Calculated properties

| formula | symmetry | theory | remark | result |
|---|---|---|---|---|
| tin lead silicide (Sn3Pb3Si2) | P3m1 | PBEsol | - | unit cell volume 262.4 Å³; number of formula units Z 1 |
| BaPt(CN)4 | P4/mmm | r²SCAN | - | unit cell volume (Z = 1) 214.1 Å³ |
| rock-salt BaS | - | SevenNet-l3i5 (machine-learned potential) | - | unit cell volume 269.3 Å³; number of atoms in the cell 8 |
| HgY intermetallic | Pm-3m | PBEsol | - | unit cell volume 49.28 Å³; number of formula units Z 1; volume per atom 24.64 Å³ |
| Pt8NiPd intermetallic | P4/m | EAM (force field) | - | unit cell volume 145.3 Å³; number of atoms in the cell 10 |
| Fe3Ir13 intermetallic | Amm2 | r²SCAN | - | unit cell volume 444.8 Å³; number of atoms in the cell 32 |
| CaCu5 | P6/mmm | PBEsol | - | unit cell volume (Z = 1) 87.27 Å³; volume per atom 14.55 Å³ |
| MoPd5Ag2 intermetallic | I4/mmm | r²SCAN | - | unit cell volume (16 atoms) 247.3 Å³; volume per atom 15.46 Å³ |
| calcium niobium oxide (Ca9Nb7O24) | R-3 | PBEsol | - | unit cell volume (hexagonal axes, 120 atoms) 1487 Å³ |
| rubidium plutonium niobium oxide (RbPuNbO6) | C2 | r²SCAN | - | unit cell volume 338.9 Å³; number of formula units Z 2 |
| ordered Cd0.6Mg0.4S0.2Te0.8 | R3m | r2SCAN+rVV10 | - | unit cell volume (hexagonal axes) 958.5 Å³; number of atoms in the cell 30 |
| Ta5Co | C2/m | r2SCAN+rVV10 | - | unit cell volume 198.6 Å³; number of formula units Z 2 |
| niobium aluminum carbide (Nb12Al3C8) | P6_3/mcm | r²SCAN | - | unit cell volume (46 atoms) 618.2 Å³ |
| BiAsO4 | I41/a | r2SCAN+rVV10 | - | unit cell volume 300.6 Å³; number of atoms in the cell 24; volume per atom 12.53 Å³ |
| potassium cobalt iridium selenide (KCoIrSe3) | P2_1/m | r²SCAN | - | unit cell volume 274.9 Å³; number of atoms in the cell 12; volume per atom 22.91 Å³ |
| ordered MgMnSe0.5Te1.5 | P3m1 | SevenNet-l3i5 (machine-learned potential) | not the ground state | unit cell volume (8 atoms) 198.1 Å³; volume per atom 24.77 Å³ |
| sodium iron fluoride (Na2Fe7F18) | P1 | r2SCAN+U | - | unit cell volume (27 atoms) 340.7 Å³ |
| Ru3Ni2Al5 intermetallic | P2/m | r²SCAN | - | unit cell volume (Z = 1) 127.1 Å³ |
| Fe3Sn7 intermetallic | Im-3m | r²SCAN | - | unit cell volume (Z = 4) 839.6 Å³ |
| thallium indium sulfide (TlInS2) | R-3m | r²SCAN | - | unit cell volume (hexagonal axes, Z = 9) 870.8 Å³ |
| B2EuO6Sr2 | C2/m | r²SCAN | - | unit cell volume 291.9 Å³; number of formula units Z 2; volume per atom 13.27 Å³ |
| MgCd4Te2S3 | Cm | PBEsol | - | unit cell volume 555.6 Å³; number of atoms in the cell 20 |
| Ruddlesden-Popper Ba2O4Zr | - | r2SCAN+rVV10 | - | unit cell volume 234.8 Å³; number of formula units Z 2; volume per atom 16.77 Å³ |
| rubidium potassium gold arsenide (RbKAuAs) | P2_1/m | PET-OMat-S (machine-learned potential) | - | unit cell volume 263.1 Å³; number of atoms in the cell 8; volume per atom 32.88 Å³ |
| CrIr3 intermetallic | Pm-3m | PBEsol | - | unit cell volume 53.92 Å³; number of atoms in the cell 4 |
| Ge3Se2Sn3Te4 | Cm | optPBE-vdW | - | unit cell volume 722.4 Å³; number of formula units Z 2 |
| Cu2Se4SiSr | I222 | r2SCANh | - | unit cell volume 377.3 Å³; number of formula units Z 2; volume per atom 23.58 Å³ |
| VCrAs2 | Pmc21 | LDA | - | unit cell volume (Z = 2) 110.6 Å³; volume per atom 13.83 Å³ |
| ScAl3As4S16 | I-4 | HSE06 | - | unit cell volume (48 atoms) 1221 Å³; volume per atom 25.44 Å³ |
| aluminum silicide (Al9Si) | P4/m | r²SCAN | - | unit cell volume 156.6 Å³; number of atoms in the cell 10 |
| Pb2SeTe | P3m1 | MACE-MPA-0 (machine-learned potential) | - | unit cell volume 165.8 Å³; number of atoms in the cell 4 |
| α-N3Na | - | r2SCAN+D3(BJ) | - | unit cell volume 108.7 Å³; number of formula units Z 2 |